Simulation summary

| Formula | Symmetry | Method | Result |
|---|---|---|---|
| PbSnSe2 | No. 166 | r2SCAN meta-GGA | unit cell volume (hexagonal axes, 12 atoms) 340.5 Å³ |
| CsPb2Br5 | No. 127 | r²SCAN+rVV10 | unit cell volume (16 atoms) 553.3 Å³ |
| MnNi4Al3 | No. 229 | r2SCAN meta-GGA | unit cell volume 189.9 Å³; number of atoms in the cell 16 |
| In3PS3 | No. 31 | r²SCAN+rVV10 | unit cell volume 367.2 Å³; number of formula units Z 2 |
| Ba3Ti3O8 | C2/m | PET-OMat-S (machine-learned potential) | unit cell volume (Z = 2) 402.7 Å³ |
| Rb7Ca2Y7Se16 | R3m | r²SCAN+rVV10 | unit cell volume (hexagonal axes, Z = 3) 2861 Å³ |
| TiPtAu | I4mm | r2SCAN meta-GGA | unit cell volume 97.06 Å³; number of formula units Z 2 |
| Ti2Sn | No. 139 | r²SCAN-L | unit cell volume 109.7 Å³; number of atoms in the cell 6 |
| TiTaAl2 | No. 156 | SevenNet-l3i5 (machine-learned potential) | unit cell volume 204.9 Å³; number of formula units Z 3 |
| BaSnO2Te | No. 123 | MACE-MPA-0 (machine-learned potential) | unit cell volume 118.5 Å³; number of atoms in the cell 5 |
| BaTaO3 | Pm-3m | AM05 | unit cell volume 67.61 Å³; number of atoms in the cell 5; volume per atom 13.52 Å³ |
| InS | No. 139 | MACE-MPA-0 (machine-learned potential) | unit cell volume 234.5 Å³; number of atoms in the cell 8; volume per atom 29.31 Å³ |
| Ba3I2F4 | No. 139 | r2SCAN meta-GGA | unit cell volume 478.3 Å³; number of formula units Z 2 |
| SrIr2P2 | No. 154 | r2SCAN meta-GGA | unit cell volume 278.8 Å³; number of formula units Z 3; volume per atom 18.59 Å³ |
| ordered Cd0.4Zn0.6O | No. 160 | HSE06 hybrid DFT | unit cell volume (hexagonal axes, 30 atoms) 407.0 Å³ |
| TiSi7As8S8 | P1 | rev-vdW-DF2 | unit cell volume 555.8 Å³; number of atoms in the cell 24 |
| KU2S2F4 | No. 139 | r2SCAN meta-GGA | unit cell volume (Z = 2) 313.7 Å³ |
| K2BH4 | No. 11 | r2SCAN meta-GGA | unit cell volume (14 atoms) 296.9 Å³ |
| As2O5 | No. 19 | PET-OMATPES (a learned potential that was trained on r²SCAN), at its own relaxed structure and not DFT's | unit cell volume 343.8 Å³; number of formula units Z 4 |
| SrAgCu | I-4m2 | r2SCAN meta-GGA | unit cell volume 295.8 Å³; number of atoms in the cell 12 |
| Ti2VCu | No. 131 | r²SCAN+SOC | unit cell volume 115.0 Å³; number of atoms in the cell 8 |
| HfZrSe4 | No. 26 | r²SCAN+rVV10 | unit cell volume 309.4 Å³; number of formula units Z 2 |
| KLiWO4 | No. 82 | DFT (PBEsol) | unit cell volume 265.2 Å³; number of atoms in the cell 14 |
| CdHg4S5 | No. 160 | DFT (PBEsol) | unit cell volume (hexagonal axes) 761.5 Å³; number of formula units Z 3; volume per atom 25.38 Å³ |